First-principles data

| Compound | Space group | System | Method | Remark | Result |
|---|---|---|---|---|---|
| BaNi4Bi12 | Im-3 | - | r2SCAN+rVV10 | - | N(E_F) 0.62 per eV per atom |
| La6InBi2Te3 | C2/m | - | r2SCAN+rVV10 | - | N(E_F) 0.37 per eV per atom |
| amorphous tantalum gallium oxide (Ta0.65Ga0.35O2.15) | - | - | r2SCAN+rVV10 | a learned potential made the glass | dens. 6.55 g/cm3 |
| Cu4O(AsO4)2 | P-1 | - | r2SCAN | - | hole effective mass at 9° from [101] 7.9 m_0; hole effective mass at 15° from [11−1] 18 m_0 |
| LiN3 | C2/m | N vacancy, site 2d at 0 0.5 0.5 | r2SCAN with HSE06 band edges | - | ZPL energy for hole capture by the 0 charge state 3.39 eV; structural relaxation energy after a defect of charge 0 captures a hole 1.65 eV; ⟨ħω⟩ (h⁺ capture, initial q = 0) 137 meV; Huang–Rhys factor (lower bound) for hole capture in the 0 charge state 12.0; classical energy barrier for hole capture by multiphonon emission at charge 0 0.46 eV; E_em (radiative h⁺ capture, initial charge 0) 1.75 eV |
| Na2Ca3NpS6 | C2/m | - | r2SCAN | - | effective mass of electrons 6.10 m_0 |
| BaMgSe2 | Pnma | - | r2SCAN+rVV10 | - | ΔH_f -1.92 eV/atom |
| La8SiSe4S3 | R-3m | - | r2SCAN+rVV10 | - | imaginary dielectric function ε_2 (interband only) at 3 eV 4.1; imaginary dielectric function ε_2 (interband only) at 5 eV 6.5 |
| Ag6ZnAl | P-6m2 | compare: mixture | RPBE | - | volume V from the Hammer–Hansen–Nørskov functional (RPBE) 17.76 Å3/atom; ΔE_f (RPBE) -0.033 eV/atom |
| Ba2GeO4 | P21/c | (010) surface, ending in half a plane of Ba2O2 over Ba, 2 O, GeO, GeO, 2 O, Ba and Ba2O2 | r2SCAN | - | displacement of surface barium atoms away from the middle of the slab -0.14 Å; displacement of surface oxygen atoms away from the middle of the slab -0.13 Å |
| Pt5TlP | P4/mmm | - | r2SCAN | - | atomic volume 16.1 Å3/atom |
| Li2CdGeO4 | Pmn21 | - | HSE06, with r2SCAN's spin-orbit correction | - | calculated energy gap of the photodiode's absorbing layer 4.20 eV |